Crystal & Symmetry & Theory & Result \\
\hline
NiSc2GeO6 & R3 & r2SCAN+U & mean spins with what they induce (Ni) 2 μB \\
CoO & R-3m & r2SCAN meta-GGA & mean spins with what they induce (Co) 2.86 μB \\
Ag2MgFeF7 & Imma & r2SCAN+U & mean spins with what they induce (Fe) 5 μB \\
SrFeAuP & P4/nmm & r2SCAN meta-GGA & mean spins with what they induce (Fe) 2.59 μB \\